hexagonal ReCo₃ (P6₃/mmc)
functional: SevenNet-0 (machine-learned potential)
cell volume V: 91.34 Å³
number of atoms in the cell: 8
volume per atom: 11.42 Å³

TaNbRuN3 (Amm2)
functional: PET-OMAD-S (machine-learned potential)
cell volume V (Z = 2): 125.3 Å³
volume per atom: 10.45 Å³

TiCoSi (P-62m)
functional: AM05
cell volume V (9 atoms): 112.7 Å³

rhombohedral Sn₃SeS₅ (R3)
functional: rVV10
cell volume V (hexagonal axes, Z = 3): 653.3 Å³

Mo2C (Pbcn)
functional: PBE+D3
cell volume V (12 atoms): 146.6 Å³
volume per atom: 12.22 Å³

orthorhombic SiC (Pmma)
functional: r²SCAN
cell volume V (8 atoms): 85.15 Å³

AgCr4MnSe8 (F-43m)
functional: GGA-PBEsol
cell volume V (Z = 4): 1156 Å³

CdFe2SiP (I4mm)
functional: r2SCAN-L
cell volume V (10 atoms): 137.3 Å³

monoclinic CaK₂I₄ (C2/m)
functional: GGA-PBEsol
cell volume V (14 atoms): 569.9 Å³

tetragonal Pb₃CdSe₄ (I4/mmm)
functional: LDA
cell volume V: 415.8 Å³
number of atoms in the cell: 16
volume per atom: 25.99 Å³

orthorhombic La₄Ni₃Zn (Pmm2)
functional: r²SCAN
cell volume V (Z = 1): 191.8 Å³

zincblende FeN
functional: WC
cell volume V (8 atoms): 73.14 Å³